Calculated properties

Y2Pd4GeSi3 (P-4m2) by r2SCAN (remark: metallic, and in good metals electrons carry most of the heat) => longitudinal elastic wave velocity (vl) 5.10 km s⁻¹, S-wave velocity VS 2.31 km s⁻¹, average sound speed v_avg 2.60 km s⁻¹, ΘD 299 K, κph,min 0.80 W/(m·K)